DFT-PBEsol predicts that PtNiSi2 [Pm] has a conventional cell volume of 214.0 Å³ and a number of formula units Z of 4. r²SCAN+rVV10 gives trigonal NaKSi8 [P3m1, No. 156] a conventional cell volume of 239.5 Å³ and a number of formula units Z of 1. DFT-r2SCAN gives rhombohedral RbH3Cl4 [R-3c, No. 167] a conventional cell volume (hexagonal axes, 48 atoms) of 1112 Å³ and a volume per atom of 23.16 Å³. SCAN+rVV10 predicts that trigonal ZrHf2Li3Se6 [P-31m, No. 162] has a conventional cell volume (12 atoms) of 234.1 Å³. DFT-r2SCAN gives triclinic Be2Mg3Si5N10 [P1, No. 1] a conventional cell volume of 193.4 Å³, a number of atoms in the cell of 20 and a volume per atom of 9.670 Å³. DFT-PBEsol predicts that rhombohedral ordered InP0.4As0.6 [R3m, No. 160] has a conventional cell volume (hexagonal axes, 30 atoms) of 812.9 Å³. PET-OMat-S (machine-learned potential) predicts that rhombohedral TlAsTe2 [R3m, No. 160] has a conventional cell volume (hexagonal axes) of 377.5 Å³, a number of formula units Z of 3 and a volume per atom of 31.46 Å³. WC predicts that monoclinic AlGa2Li3S6 [C2/m, No. 12] has a conventional cell volume of 391.8 Å³, a number of formula units Z of 2 and a volume per atom of 16.32 Å³.